First-principles data

Ba4Sr3MgGe4 in Pm by r2SCAN → volume of the conventional unit cell 413.9 Å³, number of atoms in the cell 12, volume per atom 34.49 Å³
LaZnSb in P6_3/mmc by PBEsol → volume of the unit cell (Z = 4) 298.2 Å³, volume per atom 24.85 Å³